DFT results

Task: estimate the HSE06, on the structure from r2SCAN+U result for Mn2PdO6 (space group Pbcn).
Answer: electronic permittivity in HSE06 9.31